First-principles data

| compound | symmetry | functional | remark | net magnetic moment [μB per formula unit] |
|---|---|---|---|---|
| orthorhombic RbNaMg2F6 | Cmc21 | r²SCAN | - | 0.00 |
| ilmenite FeTiO3 | - | GGA-PBE | - | 4.0 |
| K2MoBr6 | I4/m | r2SCAN+U | - | 0.00 |
| tetragonal CoNi3CuAl5 | P4mm | GGA-PBEsol | - | 0.35 |
| rock-salt CaPo | - | r²SCAN | - | 0.00 |
| cubic CaCu3Al4O12 | Im-3 | r²SCAN | - | 1.0 |
| Ti2AlC MAX phase | P63/mmc | GGA-PBEsol | - | 0.00 |
| orthorhombic MgMnPt2 | Pmmm | AM05 | - | 0.00 |
| Na2PdF5 | C2/m | r2SCAN+rVV10 | - | 0.00 |
| monoclinic Sc4SbTe4 | C2/m | r²SCAN | - | 0.00 |
| orthorhombic KNaAsP2 | Fmmm | r2SCAN+rVV10 | - | 0.00 |
| trigonal Fe2Co2PtNi | P-3m1 | HSE | another spin order may be lower | 11.13 |